First-principles data

r²SCAN+rVV10 predicts that Sn₄SbSe₃ (No. 139) has a states at the Fermi level per eV per atom of its element (Sn 5s) of 0.13, a states at the Fermi level per eV per atom of its element (Sn 5p) of 0.19, a states at the Fermi level per eV per atom of its element (Sb 5s) of 0.057, a states at the Fermi level per eV per atom of its element (Sb 5p) of 0.63 and a states at the Fermi level per eV per atom of its element (Se 4p) of 0.14.

r²SCAN+rVV10 shifted to the HSE06 gap predicts that Pm₂GeI₂ (No. 164) (remark: 4f levels left out) has a calculated onset above band gap of 0.32 eV, an onset of direct absorption at 10 per μm of 0.76 eV, a direct absorption at 589 nm of 32 per μm and an efficiency of an ideal solar cell 0.5 μm thick by direct absorption of 8.5 %.

r²SCAN and r²SCAN+rVV10 predicts that germanium telluride (GeTe) (No. 62) has a static dielectric constant of 23.9.

SevenNet-0 (machine-learned potential) gives Ba₂ZrO₂Se₂ (No. 139) a bulk modulus of 57 GPa.

r²SCAN + SOC predicts that mobile holes (h⁺) in zinc tungstate (ZnWO₄) (No. 15) has a highest power factor over relaxation time (300 K) of 12 ×10¹⁰ W/(m K² s), a highest power factor over relaxation time (600 K) of 25 ×10¹⁰ W/(m K² s) and a highest power factor over relaxation time (900 K) of 35 ×10¹⁰ W/(m K² s).

DD-RSH-CAM with spin-orbit coupling predicts that yttrium pyrogermanate (Y₂Ge₂O₇) (No. 14) has a calculated band gap of 7.74 eV.

r²SCAN+rVV10 gives C₁₀H₄O₂S₄ (No. 2) an energy above hull of 259 meV/atom, a cohesive energy of 5.28 eV/atom and a density of 1.88 g/cm³.

DFT (r2SCAN) predicts that ScTiSnN (P-3m1) has a volume of 15.7 Å³ per atom.

DFT (r2SCAN) gives a BaNi₂Ge(010) slab (No. 59) (Ni-terminated, with BaGe beneath) a work function of 3.24 eV.

DFT (r2SCAN) gives CrVO4-type indium phosphate an electrons per atom (filled shells, In 5s) of 0.5, a band centre from the valence band top (filled shells, In 5s) of -6.28 eV, an electrons per atom (filled shells, In 5p) of 0.7, a band centre from the valence band top (filled shells, In 5p) of -4.74 eV, an electrons per atom (filled shells, P 3p) of 1.0 and a band centre from the valence band top (filled shells, P 3p) of -5.16 eV.

PET-OMAD-S (machine-learned potential) gives In₂Ga₂N₃As (No. 25) ((010) plane strained biaxially by +2.4%) a lowest optical phonon at the zone centre (negative if imaginary) of 62.00 cm⁻¹.

DFT (r2SCAN) predicts that CoCr2Se3S (Cm) has a largest spin moment within a sphere of 2.72 μB.

DFT (r2SCAN) gives Cr2S3 (P21/m) (at 300 K) a frequency below which heat is carried (50%) of 77 cm-1 and a frequency below which heat is carried (90%) of 157 cm-1.

r²SCAN shifted to the HSE06 gap predicts that weberite-type Gd₃NbO₇ (No. 63) has a refractive index at 589 nm (along a) of 2.18, a refractive index at 589 nm (along b) of 2.18 and a refractive index at 589 nm (along c) of 2.14.

r²SCAN with HSE06 band edges gives interstitial As in CuAu-ordered Ga₀.₅Al₀.₅As (No. 115) (optimal growth conditions for forming the defect) a formation energy with Fermi level at valence band top (charge +3) of 2.90 eV, a formation energy with Fermi level at valence band top (charge +2) of 3.11 eV, a formation energy with Fermi level at valence band top (charge +1) of 3.08 eV, a formation energy with Fermi level at valence band top (charge 0) of 3.42 eV and a formation energy with Fermi level at valence band top (charge -1) of 4.25 eV.

DFT (r2SCAN) gives Ti2NiAl (P4/mmm) a resistivity times mean free path along worst axis of 30.3 ×10⁻¹⁶ Ω m² and a spin polarisation of current of 20 %.

DFT (r2SCAN) predicts that RuAg₂Zn₅ (No. 139) has a mean Bader basin volume (Ru) of 17.7 Å³, a mean Bader basin volume (Ag) of 17.2 Å³ and a mean Bader basin volume (Zn) of 12.8 Å³.

DFT (r2SCAN) gives ordered Mg₀.₂₅Hg₀.₇₅S (No. 115) a volume of 25.1 Å³ per atom.

r²SCAN+D3(BJ) gives Pt5Se6Te4 (P3m1) (at 0.5 GPa) a lowest optical phonon at the zone centre (negative if imaginary) of 23.08 cm⁻¹.

hybrid DFT (HSE06) gives BaCu2(TeO3)2Cl2 (P21) an electronic permittivity of 3.74, a refractive index of 1.93, a birefringence of 0.024, a reflectance below the gap of 0.101 and an electronic polarisability of 26.1 Å³ per formula unit.

DFT (r2SCAN) gives Sr2NpO5(OH) (P1) a nearest neighbours (O–H) of 0.98 Å, a nearest neighbours (Np–O) of 1.91 Å and a nearest neighbours (Sr–O) of 2.47 Å.

DFT (r2SCAN) gives Sc₃Zr₂Ag (No. 123) a mean Bader basin volume (Sc) of 14.2 Å³, a mean Bader basin volume (Zr) of 32.3 Å³ and a mean Bader basin volume (Ag) of 27.6 Å³.

DFT (r2SCAN) gives RbZnBP2O8 (P-1) a rms displacement along one axis at 0 K (Rb) of 0.058 Å, a rms displacement along one axis at 0 K (Zn) of 0.045 Å, a rms displacement along one axis at 0 K (B) of 0.053 Å, a rms displacement along one axis at 0 K (P) of 0.042 Å and a rms displacement along one axis at 0 K (O) of 0.060 Å.

DD-RSH-CAM predicts that a La-on-Hg substitution in HgRh₂Se₄ (No. 227) (remark: further charges may be stable) has a transition level above valence band (+1/0) of 0.92 eV and a transition level below conduction band (+1/0) of 0.01 eV.

DFT (r2SCAN) gives CoSi₃P₃ (No. 4) a formation energy of -0.32 eV per atom.

hybrid DFT (HSE06) predicts that chalcopyrite lithium gallium telluride has a calculated band gap of 2.52 eV. As measured, it has a band gap of 2.31 eV (chalcopyrite).

DFT (PBEsol) predicts that TaCo₂B₂ (No. 139) has an elastic constant C33 of 551.3 GPa, an elastic constant C44 of 215.2 GPa, a Poisson's ratio (Hill average) of 0.244, a longitudinal speed of sound in a polycrystal of 7.149 km/s, a transverse speed of sound in a polycrystal of 4.162 km/s and an elastic Debye temperature of 651.2 K.

hybrid DFT (HSE06) predicts that C₁₂H₁₂Cu₂N₈ (No. 14) has a calculated layer band gap of 2.98 eV.

DFT (r2SCAN) gives the (112̄0) facet of lead sulfide (PbS) (No. 194) (film 4.1 angstroms in thickness) a surface electron affinity of 3.22 eV. In the lab, PbS (Fm-3m) shows a surface electron affinity of 4.6 eV (300 K).

r²SCAN + SOC predicts that electrons in CuNbO3 (C2/m) (remark: The undoped crystal's own electrons and holes change the coefficient by 10 μV/K or more up to 10¹⁸ per cm³ at 900 K, and the second set's often at heavier doping and lower temperature too. Those values hang on the gap, and on giving electrons and holes the same relaxation time. r2SCAN usually makes a gap too narrow. HSE06 gives these bands a gap of 2.19 eV) has a highest power factor over relaxation time (300 K) of 14 ×10¹⁰ W/(m K² s), a highest power factor over relaxation time (600 K) of 13 ×10¹⁰ W/(m K² s) and a highest power factor over relaxation time (900 K) of 11 ×10¹⁰ W/(m K² s).

r²SCAN+U, scaled to measurement predicts that strontium fluoroberyllate (SrBeF₄) (No. 88) has an energy of Mn²⁺'s emission from r2SCAN+U of 2.47 eV.

r²SCAN+rVV10 with HSE06 band edges predicts that the KCl(110) [Fm3̄m]/RbTmS₂(101̄4) [R3̄m] heterojunction (remark: 4f levels left out) has a valence offset (film less substrate) of -2.44 eV and a conduction offset (film less substrate) of 0.971 eV.